tetragonal Co₂CaGeP (space group I4mm) | BLYP | DOS near EF (about ±0.2 eV): 0.701 states/eV per atom
Pt on amorphous Al2O3 | r2SCAN with HSE06 band edges (remark: a learned potential made the glass; doubtful) | p-type Schottky barrier height: 2.88 eV
orthorhombic InAu₂Mg₈ (space group Imm2) | r²SCAN | Au 5d contribution to N(EF) in states per eV per Au atom: 0.030 | In 5s contribution to N(EF) in states per eV per In atom: 0.044 | In 5p contribution to N(EF) in states per eV per In atom: 0.52
orthorhombic NiFe₃B₂ (space group Fmm2) | r²SCAN | electric field gradient (EFG) Vzz at nickel nuclei: 1.51 ×10²¹ V/m² | η of the EFG at Ni: 0.55 | magnitude of CQ(Ni): 5.90 MHz | highest NQR transition frequency for Ni: 3.09 MHz | electric field gradient (EFG) Vzz at boron nuclei: 0.82 ×10²¹ V/m² | η of the EFG at B: 0.33
BaNiAtO6 (space group C2), at 300 K | r2SCAN+U | frequency at 50% cumulative lattice thermal conductivity for 100 nm grains: 61 cm^-1 | frequency at 90% cumulative lattice thermal conductivity for 100 nm grains: 199 cm^-1
Mg3Hg2ZnTe6 (space group Cm), on the lattice of Cd3Hg2ZnTe6 | GGA-PBEsol | harmonic mean of the directional hole effective masses: 0.231 m₀
hexagonal AgBaAs (space group P-6m2) | r2SCAN+rVV10 and r2SCAN (remark: signs depend on the cell's orientation) | d22 coefficient: -0.5 pC/N
monoclinic NiY₆Se₅ (space group C2/m) | r²SCAN | mean net atomic charge of Y from Bader analysis: 1.70 e | mean net atomic charge of Ni from Bader analysis: -2.58 e | mean net atomic charge of Se from Bader analysis: -1.53 e
monoclinic Ta₂TiS₄ (space group C2/m) | r²SCAN | Ti 3d orbital occupancy per atom: 2.8 | occupied Ti 3d band centre relative to EF: -2.48 eV | Ta 5d orbital occupancy per atom: 4.0 | occupied Ta 5d band centre relative to EF: -3.40 eV | S 3p orbital occupancy per atom: 4.5 | occupied S 3p band centre relative to EF: -4.72 eV
(Al₀.₉₇₉Dy₀.₀₂₁)₂O₃ (space group R-3c), random alloy | HSE (remark: 4f levels left out) | computed band gap: 7.86 eV
hexagonal YbCsS₂ (space group P6₃/mmc) | r2SCAN+rVV10 | d ln M/d ln V: -0.11 | B: 45.1 GPa
tetragonal cesium silver bismuth chloride (Cs₂AgBiCl₆) (space group I4/m), (100) surface, 15.1 Å film | r²SCAN (remark: doubtful: it includes the strain energy of another functional's geometry) | surface energy per unit area: 0.25 J/m2
monoclinic YSr₂KBr₈ (space group P2/m) | HSE | computed band gap: 5.34 eV
monoclinic KSi₂P₃ (space group C2/c), on the r2SCAN structure | r2SCAN0 | computed band gap: 2.50 eV
Y4Ir2Cl (space group R-3m) | r2SCAN+D4 | mass per unit volume: 6.95 g/cc | decomposition energy (negative if stable): 151 meV/atom | density of states at the Fermi level: 0.58 per eV per atom
rhombohedral Sn₃ZnSb₄ (space group R3m) | HSE | computed band gap: 0.00 eV
TaMo2S3Se3 (space group Cm) | HSE06+D3(BJ) | DOS near EF (about ±0.4 eV): 0.238 states/eV per atom
tetragonal AuCuPdTi (space group I-4m2) | r²SCAN | bandgap calculated with spin–orbit coupling (SOC): 0.00 eV
tetragonal iron thioaluminate (FeAl₂S₄) (space group I-4) | r²SCAN | hull distance: 0.0 meV/atom | E_coh: 4.43 eV per atom | mass per unit volume: 2.67 g/cc
TaW2Ga (space group Ama2) | SCAN | computed band gap: 0.00 eV
monoclinic Sn₂Mg₂As₃P (space group C2), at 600 K | r2SCAN+rVV10 | phonon frequency at which cumulative κ_lat reaches 50% of the total: 36 cm^-1 | phonon frequency at which cumulative κ_lat reaches 90% of the total: 87 cm^-1
tetragonal CoMnSrP₂ (space group I-4m2) | r²SCAN | avg. Im ε_inter for λ from 800 to 2500 nm: 15
monoclinic SnInAg₁₀ (space group C2/m) | r²SCAN (remark: without LO-TO splitting) | maximum zone-center phonon frequency (no LO-TO splitting): 158 cm^-1
hexagonal AlZr₂N (space group P6₃/mmc) | r²SCAN | volume per atom: 16.4 Å3/atom
orthorhombic Ca₅NaGeAsO₂ (space group Pmma) | the study of doping limits (r2SCAN, against HSE06's band edges) | p-type doping limit relative to the valence band maximum: -0.08 eV | n-type Fermi-level limit below EC: 0.45 eV
rhombohedral MnNa₃Cs₃Cl₈ (space group R-3m) | r2SCAN+U+rVV10 shifted to the HSE06 gap | refractive index at 589 nm (E ⊥ c): 1.63 | n (E ∥ c, λ = 589 nm): 1.65
orthorhombic TaLaSr₂N₄ (space group Pmn2₁), electrons | HSE06 + spin-orbit coupling | (S²σ/τ)_max at T = 300 K: 6.9 ×10¹⁰ W/(m K² s) | (S²σ/τ)_max at T = 600 K: 19 ×10¹⁰ W/(m K² s) | (S²σ/τ)_max at T = 900 K: 31 ×10¹⁰ W/(m K² s)
orthorhombic SrV₂O₁₀P₂ (space group Fdd2), at 600 K | r2SCAN+U | frequency at 50% cumulative lattice thermal conductivity for 100 nm grains: 79 cm^-1 | frequency at 90% cumulative lattice thermal conductivity for 100 nm grains: 832 cm^-1
tetragonal Ni₂TaHg (space group P4/mmm) | GGA-PBEsol | bulk elastic modulus: 165 GPa
Pd4Zn3Al (space group I4/mmm) | GGA-PBEsol | volume per atom: 13.8 Å3/atom
triclinic Na₂Nb₄O₁₉Se₄ (space group P-1) | r²SCAN | electric field gradient (EFG) Vzz at sodium nuclei: 0.94 ×10²¹ V/m² | η of the EFG at Na: 0.90 | magnitude of CQ(Na): 2.37 MHz | highest NQR transition frequency for Na: 1.34 MHz
hexagonal iron diboride (FeB₂) (space group P6₃/mmc), (10-10) surface, 4.8 Å film | MACE-MPA-0 (machine-learned potential) | surface energy per unit area: 2.26 J/m2